[PBE0] α-quartz SiO2, B–Mg defect pair (B_Si–Mg_Si): acceptor ionization energy (0/-) = 3.66 eV, double acceptor level (-/2-) above E_v = 3.80 eV
[HSE] ordered Hf0.5Zr0.5O2 [Pc, No. 7], Al–Ta defect pair (Al_Zr–Ta_Hf), compositionally ordered alloy (remark: some electrons of Al_Zr–Ta_Hf(-4) may be the host's own; some electrons of Al_Zr–Ta_Hf(-5) may be the host's own; Al_Zr–Ta_Hf(-5) may not be converged): transition level (4-/5-) above E_v = 5.47 eV, transition level (4-/5-) below E_c = 0.11 eV
[HSE] ferroelectric orthorhombic HfO2, Mg incorporated on the Hf sublattice (Mg_Hf): donor level (+/0) above E_v = 0.83 eV, donor ionization energy (+/0) = 5.25 eV, transition level (0/2-) above E_v = 1.35 eV, transition level (0/2-) below E_c = 4.74 eV
[r²SCAN] diamond-cubic Ge [Fd-3m, No. 227], P–vacancy defect pair (P_Ge–V_Ge): acceptor ionization energy (0/-) = 0.05 eV, double acceptor level (-/2-) above E_v = 0.26 eV, triple acceptor level (2-/3-) above E_v = 0.47 eV
[HSE] rhombohedral InZnPS [R3m, No. 160], Sn incorporated on the In sublattice (Sn_In) (remark: further charges may be stable): donor level (+/0) above E_v = 1.68 eV, donor ionization energy (+/0) = 0.02 eV
[r²SCAN with HSE06 band edges] monoclinic CdCu2SiSe3S [Cm, No. 8], N incorporated on the S sublattice (N_S): acceptor ionization energy (0/-) = 0.09 eV, acceptor level (0/-) below E_c = 1.58 eV
[r²SCAN with HSE06 band edges] tetragonal HfBaN2 [P4/nmm, No. 129], Ba vacancy (V_Ba) (remark: further charges may be stable): double acceptor level (-/2-) above E_v = 0.40 eV, double acceptor level (-/2-) below E_c = 1.88 eV
[HSE] MgAs4 [P41212], interstitial H: transition level (+/-) above E_v = 1.16 eV, transition level (+/-) below E_c = 0.31 eV
[HSE] wolframite-type TaInO4, Ta-on-In antisite (Ta_In): double donor level (2+/+) above E_v = 4.41 eV, double donor level (2+/+) below E_c = 0.89 eV, donor level (+/0) above E_v = 4.96 eV, donor ionization energy (+/0) = 0.34 eV
[r²SCAN with HSE06 band edges] Ba2GaNbO6 [Fm-3m], La on Ba's site (remark: further charges may be stable): donor level (+/0) above E_v = 4.09 eV
[r²SCAN with HSE06 band edges] hexagonal Bi2Ge3O9 [P63/m, No. 176], F incorporated on the O sublattice (F_O), lattice site 12i, frac. coords [0.08, 0.65, 0.6]: transition level (+/-) above E_v = 2.94 eV, transition level (+/-) below E_c = 1.59 eV
[HSE] CsCuS4 [P212121], P on S's site, site 4a at 0.15 0.36 0.85: donor level (+/0) above E_v = 0.58 eV, donor ionization energy (+/0) = 2.26 eV, acceptor ionization energy (0/-) = 1.51 eV, acceptor level (0/-) below E_c = 1.33 eV